Computed values

- BaInAsO (space group Pmc21), electrons: r²SCAN + SOC (remark: The undoped crystal's own electrons and holes change the coefficient by 10 μV/K or more up to 10¹⁸ per cm³ at 900 K, and the second set's often at heavier doping and lower temperature too. Those values hang on the gap, and on giving electrons and holes the same relaxation time. r2SCAN usually makes a gap too narrow. HSE06 gives these bands a gap of 1.08 eV) Seebeck coefficient at 900 K (doping 1e+18 per cm³) -296 μV/K, Seebeck coefficient at 900 K (doping 1e+19 per cm³) -302 μV/K, Seebeck coefficient at 900 K (doping 1e+20 per cm³) -137 μV/K
- TiTa2Ru (space group I4/mmm): r²SCAN mean Bader basin volume (Ti) 10.1 Å³, mean Bader basin volume (Ta) 17.8 Å³, mean Bader basin volume (Ru) 19.7 Å³
- Sr3Cu3Zn2 (space group Cmcm): r²SCAN states at the Fermi level per eV per atom of its element (Sr 4d) 0.66, states at the Fermi level per eV per atom of its element (Cu 3d) 0.061, states at the Fermi level per eV per atom of its element (Zn 3d) 0.006
- ZnWO4 (space group P21/c): r²SCAN energy above hull 105 meV/atom, cohesive energy 5.50 eV/atom, density 7.80 g/cm³, formation energy with spin-orbit coupling -2.027 eV/atom; vs lab value: ZnWO4 (P2/c): density = 7.8 g/cm³ (experimental density), formation enthalpy = -1235 kJ/mol, or -2.134 eV/atom (298 K)
- Sr2YCu2CoO7 (space group Ima2): HSE06 sizes of the largest moments within atomic spheres (Co) 2.84 μB, sizes of the largest moments within atomic spheres (Cu) 0.68 μB, sizes of the largest moments within atomic spheres (O) 0.23 μB
- Ba2Nb2O7 (space group No. 36), fluorine replacing oxygen, site at 0 0.3 0.21, multiplicity 4, Wyckoff letter a: r²SCAN with HSE06 band edges zero phonon line (hole capture at charge 0) 3.45 eV, relaxation energy (hole capture at charge 0) 0.44 eV, mean phonon energy (hole capture at charge 0) 83 meV, classical barrier to nonradiative capture (hole capture at charge 0) 5.19 eV, emission peak if radiative (hole capture at charge 0) 3.01 eV, emission width at 300 K (hole capture at charge 0) 0.47 eV
- Mn4Co3Po (space group No. 99): r²SCAN (remark: the magnetic order is undecided) magnetic moment 0.0 μB per atom
- AlH2P3O10 (space group P21/c): r²SCAN mean Bader charge (Al) 2.63 e, mean Bader charge (H) 0.67 e, mean Bader charge (P) 3.90 e, mean Bader charge (O) -1.57 e
- PtAgIn4 (space group No. 123): r²SCAN nearest neighbours (Pt–In) 2.78 Å, nearest neighbours (Ag–In) 2.84 Å
- AuGaSn (space group No. 2): r²SCAN resistivity times mean free path along worst axis 20.6 ×10⁻¹⁶ Ω m²
- zinc blende CuCl: HSE06 formation energy -0.7 eV per atom; vs lab value: formation enthalpy = -137.2 kJ/mol, or -0.711 eV/atom
- Ag3VSe2S2 (space group Cmm2): r²SCAN + SOC (remark: The undoped crystal's own electrons and holes change the coefficient by 10 μV/K or more up to 10¹⁸ per cm³ at 600 K and up to 10¹⁹ at 900 K, and the second set's often at heavier doping and lower temperature too. Those values hang on the gap, and on giving electrons and holes the same relaxation time. r2SCAN usually makes a gap too narrow. HSE06 gives these bands a gap of 1.57 eV) undoped Seebeck coefficient (600 K) 567 μV/K, undoped Seebeck coefficient (900 K) 418 μV/K
- CsTl2MnBr5 (space group I4/mcm): r²SCAN+U+rVV10 Neel temperature 3.2 K, mean field temperature 4.5 K, Curie Weiss temperature -4.5 K, magnon bandwidth 0.46 meV, fastest magnon speed 0.33 km/s, slowest magnon speed 0.25 km/s
- Ca3Au8Sb (space group No. 160): r²SCAN mean Bader basin volume (Ca) 13.9 Å³, mean Bader basin volume (Au) 22.9 Å³, mean Bader basin volume (Sb) 28.5 Å³
- Cs2TlMo3F12 (space group No. 12): r²SCAN+U Curie temperature 3.3 K, mean field temperature 12 K, Curie Weiss temperature -14 K, magnon bandwidth 3.3 meV
- Sr3P4 (space group No. 43): r²SCAN + SOC (remark: The undoped crystal's own electrons and holes change the coefficient by 10 μV/K or more up to 10¹⁸ per cm³ at 900 K, and the second set's often at heavier doping and lower temperature too. Those values hang on the gap, and on giving electrons and holes the same relaxation time. r2SCAN usually makes a gap too narrow. HSE06 gives these bands a gap of 1.49 eV) undoped Seebeck coefficient (600 K) -450 μV/K, undoped Seebeck coefficient (900 K) -349 μV/K
- GdBiTe3 (space group R3m): HSE06 computed band gap 1.4 eV
- VCo8(110) surface (space group No. 139), slab thickness = 5.2 Å: GGA-PBEsol (remark: doubtful) surface energy 3.1 J/m²
- CuCdInS3 (space group No. 8): TASK electron effective mass 0.18 electron masses
- TiSnBi (space group Fddd): r²SCAN permittivity at 633 nm (ε1) 1.1, permittivity at 633 nm (ε2) 26
- Si–C–N glass (82 at.% Si, 5 at.% C and 13 at.% N, ρ = 2.309 g/cm³): r²SCAN+rVV10 (remark: a learned potential made the glass) Young's modulus 124.344 GPa, mean bond length 2.216 Å, formation energy 0.057 eV/atom, pressure -3.668 GPa
- Au2GaGe2 (space group Cmc21), on the lattice of Au2GaSn2: r²SCAN bulk modulus 9 GPa
- α'-Sr2SiO4 (space group No. 62): r²SCAN density 4.56 g/cm³, energy above competing phases 6 meV/atom, cohesive energy 6.09 eV/atom; vs lab value: density = 4.5 g/cm³ (orthorhombic, 298 K)
- Pb2O3 (space group No. 14): r²SCAN formation energy -1.1 eV per atom; vs lab value: formation enthalpy = -491.7 kJ/mol (298 K)
- ScTiP2 (space group No. 166): r²SCAN volume 17 Å³ per atom
- Sc2PTe2 (space group No. 166), two-dimensional crystal, 2-layer stack: rVV10 cleavage energy 0.5 J/m²
- Ba2ScPd4Sn3 (space group P-4m2): r²SCAN unscreened plasma energy of free electrons 3.17 eV, least unscreened plasma energy over polarisations 1.73 eV, lowest plasmon 11.56 eV, plasmonic quality −ε1/ε2 at 633 nm 0.22, sunlight absorbed by an opaque piece 43 %, daylight through a 10 nm film 36 %
- YCuAu4 (space group No. 160): r²SCAN phonon-limited resistivity at 300 K 73 μΩ cm
- LiC2S2 (space group C2/m): GW (G₀W₀@r²SCAN) computed smallest direct gap 2.481 eV
- C18H18CuN8O16 (space group P-1): r²SCAN+rVV10 energy above hull 515 meV/atom, cohesive energy 4.65 eV/atom, density 1.89 g/cm³
- EuMnSbF (space group P4/nmm): r²SCAN shifted to the HSE06 gap computed onset above band gap 0.11 eV, onset of direct absorption at 10 per μm 1.59 eV, direct absorption at 589 nm 21 per μm, efficiency of an ideal solar cell 0.5 μm thick by direct absorption 29.9 %
- amorphous SiO2 on Ge7Sn: r²SCAN with hybrid band edges (remark: a learned potential made the glass; this method failed its lab check) electron barrier 4.811 eV, hole barrier 5.00 eV